{"compound": "Ag2SiS3", "space_group": "Cc", "method": "r2SCAN", "elastic constant C44 [GPa]": 14.1, "elastic constant C55 [GPa]": 12.0, "elastic constant C66 [GPa]": 9.7, "elastic constant C15 [GPa]": 7.5, "elastic constant C25 [GPa]": -6.6, "elastic constant C35 [GPa]": -1.5}